Crystal & Space group & System & Method & Result \\
\hline
orthorhombic LiH2I & Cmcm, #63 & - & r²SCAN+rVV10 & first-neighbor distance r(H–H) 0.75 angstrom; NN Li–I separation 2.78 angstrom \\
tetragonal PdCuK2F6 & I4/mmm, #139 & - & r²SCAN & hull distance 7 meV per atom; cohesive energy of the solid 3.74 eV atom⁻¹; crystal density 4.21 g/cm3 \\
hexagonal GaZnLa & P6_3/mmc, #194 & - & r²SCAN & net magnetization 0.00 μB/atom \\
rhombohedral PtMgSr3O6 & R-3c, #167 & Mg vacancy defect & r²SCAN with HSE06 band edges & unpaired electron count at charge 0 2; unpaired electron count at charge -1 1; unpaired electron count at charge -2 0.00 \\
trigonal Ce2Cs2TeS3 & P3m1, #156 & - & r²SCAN+rVV10 & magnitude of the Ce spin magnetic moment with spin-orbit coupling 0.98 Bohr magnetons; net spin magnetisation including spin-orbit coupling 1.97 μB per formula unit \\
monoclinic U2CeRb2Se6 & C2/m, #12 & - & r²SCAN+rVV10 & on-site magnetic moment m_Ce 1.03 Bohr magnetons; on-site magnetic moment m_U 2.35 Bohr magnetons \\
hexagonal PtCo4V & P6/mmm, #191 & - & r²SCAN & DOS(EF) (with SOC) 0.83 per eV per atom; cohesion energy calculated with SO coupling 4.81 eV atom⁻¹ \\
trigonal In3Pt2 & P-3m1, #164 & Li at the In position (11-fold site), 1/18 substitution & HSE06 & density of electronic states g(E) within roughly 0.4 eV on either side of the Fermi level 0.214 states/eV per atom \\